C$_{11}$H$_{12}$Cl$_{2}$N$_{2}$OS (P-1) | r2SCAN+rVV10 | volume of the conventional unit cell (58 atoms) 620.0 Å³ | volume per atom 10.69 Å³
Hf$_{3}$VN (Pm-3m) | GGA-PBEsol | volume of the conventional unit cell (5 atoms) 82.40 Å³ | volume per atom 16.48 Å³
TiV$_{4}$Si$_{3}$ (I4/mcm) | rev-vdW-DF2 | volume of the conventional unit cell 426.4 Å³ | number of formula units Z 4 | volume per atom 13.32 Å³
ScIn2AlN4 (P-42m) | MACE-MPA-0+D3(BJ) (machine-learned potential) | volume of the conventional unit cell (8 atoms) 110.7 Å³